Computed values

Compound; Symmetry; System; Method; Result
Sn4IrRh3Ca2; P-4m2; -; r2SCAN; "C11 135 GPa; C12 84.5 GPa; C13 99.9 GPa; C33 147 GPa; C44 22.4 GPa; C66 40.8 GPa"
Ba2As6O11; P-1; -; r²SCAN + SOC; r2SCAN Eg w/ SOC 3.67 eV
bismuth sulfochloride; Pnma; -; r²SCAN+rVV10; "zz component of the Bi electric-field-gradient tensor in its principal axis system -21.0 ×10²¹ V/m²; Bi quadrupolar asymmetry parameter ηQ 0.97; magnitude of CQ(Bi) 214 MHz; highest-frequency Bi NQR line 32.9 MHz; zz component of the S electric-field-gradient tensor in its principal axis system -3.35 ×10²¹ V/m²; S quadrupolar asymmetry parameter ηQ 0.33"
NaCsAsCl6; P312; -; r²SCAN+rVV10; "average QTAIM atomic volume of Cs 38.9 Å3; average QTAIM atomic volume of Na 9.0 Å3; average QTAIM atomic volume of As 11.8 Å3; average QTAIM atomic volume of Cl 33.4 Å3"
Cu2TiZr3; P4mm; -; r2SCAN; "C11 186 GPa; C12 67.3 GPa; C13 96.9 GPa; C33 162 GPa; C44 63.5 GPa; C66 37.4 GPa"
ScAl13As14; R3; -; r²SCAN+rVV10; "elastic shear modulus 38 GPa; elastic modulus 98 GPa"
Y2(CN2)3; C2/m; interstitial Cu, in the growth that favours it most; r²SCAN with HSE06 band edges; "E_f(q = +2, EF = E_VBM) -0.68 eV; E_f(q = +1, EF = E_VBM) -0.25 eV; E_f(q = 0, EF = E_VBM) 2.40 eV; E_f(q = -1, EF = E_VBM) 5.44 eV"
Rh4NbSi2; P42/mnm; -; r2SCAN; "maximum local moment m_max 0.52 μB; saturation magnetic polarisation Js 0.00 T; absolute DOS spin polarization at EF 0.00 %; FM stabilisation energy against the most favourable competing order -11 meV per magnetic atom"